CuAu14Al in Amm2 | r2SCAN meta-GGA | density of states at the Fermi level with spin-orbit coupling 0.30 per eV per atom
glassy Al0.57Si0.35Ti0.08O1.71 | a learned potential | density 2.636 g/cc | number density (ρN) 76.319 atoms/nm³ | mean cation coordination number 4.287
PuP2O7 in Pa-3 | r2SCAN+U | formation enthalpy -2.80 eV per atom
a-Al2O3 with an Os3Zn overlayer | r2SCAN with HSE06 band edges (remark: a learned potential made the glass; doubtful) | Schottky barrier height for holes 4.056 eV
BaPdO3 in P63cm | r2SCAN meta-GGA | maximum e33 over all directions 0.63 C/m2 | longitudinal piezoelectric d constant maximised over direction 2.6 pC/N | maximum shear piezoelectric charge constant 2.0 pC/N | magnitude of the hydrostatic piezoelectric strain constant 4.7 pC/N | piezoelectric voltage constant g33 maximized over crystal orientation 14.7 mV m/N | largest squared thickness coupling factor 1.0 %
ordered Ga0.2Al0.8P0.2As0.8 in R3m, +1.12% shear strain between [1-100] and [11-20] | DFT (PBEsol) | hole conductivity effective mass (directional harmonic mean) 0.223 m₀ | energy relative to the unstrained structure 0.398 meV per atom | shear stress 0.508 GPa
SrLiBi in P-6m2 | DFT (PBEsol) | frequency of the lowest Γ-point optical mode (negative values denote imaginary frequencies) 74.98 cm-1
amorphous Ta0.6Hf0.4O2.3 on Si | r2SCAN with hybrid band edges (remark: a learned potential made the glass; this method failed its lab check) | conduction-band offset ΔEc (Ta0.6Hf0.4O2.3 minus Si) 0.899 eV | valence-band offset ΔEv (barrier for holes from Si into Ta0.6Hf0.4O2.3) 3.616 eV
SrZnSb2 in I4/mmm | DFT (PBEsol) | frequency of the lowest Γ-point optical mode (negative values denote imaginary frequencies) 21.05 cm-1
Ba3As2O in Pbam | r2SCAN+rVV10 shifted to the HSE06 gap | theoretical blueshift of the absorption onset from the bandgap 0.38 eV | energy at which direct absorption first reaches 10 per micrometre 2.51 eV | direct absorption coefficient at 589 nm 7.0 per μm | ideal PCE at 0.5 μm absorber thickness (direct transitions only) 22.2 %
cubic Ti2C(110) on top of hexagonal TaB2(10-11) | r2SCAN+rVV10 | ideal work of separation 4.08 J/m2 | shortest interatomic distance across the interface 1.59 Å | contact potential Vc -0.49 eV
Nb3Mo2Ir in Cmmm | r2SCAN meta-GGA | average QTAIM charge of Nb 0.90 e | average QTAIM charge of Mo -0.49 e | average QTAIM charge of Ir -1.71 e